Computed values

r²SCAN+rVV10 gives C9H14Cl4 [P-1] a cell volume of 538.4 Å³ and a number of atoms in the cell of 54.
r²SCANh gives Sr3Lu4O9 [C2/m] a volume of the conventional unit cell (64 atoms) of 924.8 Å³ and a volume per atom of 14.45 Å³.
DFT (r2SCAN) predicts that Ag2CdSe4 [I41/a] has a volume of the unit cell (Z = 4) of 648.0 Å³.
hybrid DFT (HSE06) predicts that scheelite-type scandium vanadate has a unit cell volume of 249.1 Å³ and a number of formula units Z of 4.
DFT (r2SCAN) predicts that Sc3GaO [Pm-3m] has a volume of the conventional unit cell (Z = 1) of 81.55 Å³.
DFT (r2SCAN) gives NaClF4 [I-4m2] a volume of the conventional unit cell (Z = 2) of 179.0 Å³.
GFN1-xTB (tight binding) gives 2H-tungsten diselenide a volume of the conventional unit cell of 113.1 Å³ and a number of formula units Z of 2.
PBE+D3 gives B2 LiHg a volume of the conventional unit cell of 34.75 Å³, a number of formula units Z of 1 and a volume per atom of 17.38 Å³.
DFT (r2SCAN) gives Sc2RhGe2 [C2/m] a unit cell volume of 358.0 Å³ and a number of atoms in the cell of 20.
DFT-PBE gives copper iron selenide [P3m1] a conventional cell volume (4 atoms) of 86.85 Å³.
DFT (r2SCAN) gives CoZn3 [I4/mmm] a unit cell volume (8 atoms) of 99.47 Å³ and a volume per atom of 12.43 Å³.
optB88-vdW gives Pt5AgSi [P4/mmm] a volume of the conventional unit cell (7 atoms) of 113.1 Å³.
HSE06+D3 gives Pd3P2S8 [P-3m1] a cell volume V of 283.3 Å³, a number of atoms in the cell of 13 and a volume per atom of 21.79 Å³.
optB86b-vdW gives BaMgAu2Sn [I-4m2] a volume of the conventional unit cell (10 atoms) of 253.7 Å³ and a volume per atom of 25.37 Å³.
DFT (r2SCAN) predicts that GdZrO4 [P-1] has a unit cell volume (36 atoms) of 444.6 Å³ and a volume per atom of 12.35 Å³.
DFT (r2SCAN) predicts that CaSnP2O8 [C2/m] has a unit cell volume of 302.8 Å³ and a number of formula units Z of 2.